{"compound": "L12 VIr3", "method": "CHGNet 0.3.0 (machine-learned potential)", "cell volume [Å³]": 56.33, "number of formula units Z": 1}